cubic Cu$_3$AlS$_4$ (space group P$\bar{4}$3m, No. 215) was studied in r2SCAN+rVV10, where its total spin moment equals 0.00 μB per formula unit. Within PBE, B2 MnPd (space group Pm$\bar{3}$m, No. 221) (remark: not the ground state) is found to have a total spin moment of 4.41 μB/formula unit. Within r2SCAN, orthorhombic AgScMoO$_5$ (space group P2$_1$2$_1$2$_1$, No. 19) is found to have a magnetic moment per formula unit of 0.00 μB. Within r2SCAN, trigonal K$_2$LiCrH$_6$ (space group P$\bar{3}$m1, No. 164) is found to have a magnetic moment of 0.00 μB per formula unit.